Simulation summary

formula & space group & method & CBM effective mass [m0] \\
\hline
BaHgCr2O8 & R-3 & r2SCAN & 3.90 \\
LiYI4 & C2/m & r2SCAN+rVV10 & 1.00 \\
RaFeBr4 & I4122 & r2SCAN+U+rVV10 & 44.00 \\
scandium tantalate & P21/c & r2SCAN & 0.74 \\
Ba2NdAlO5 & P21 & r2SCAN & 0.57 \\
HfSn2GeO8 & Immm & PBEsol & 0.26 \\
Cs2Ag2ZrS4 & P42/mcm & r2SCAN+rVV10 & 0.71 \\
MgCdGe2P4 & I-4 & LDA & 0.22 \\
BaOs2O6 & P-31m & r2SCAN & 4.70 \\
Ce2P3N7 & C2/c & r2SCAN & 19.00 \\
Zn4P6N12S & I-43m & r2SCAN & 0.86 \\
Y2InCu3O6 & C2/m & LDA & 0.72 \\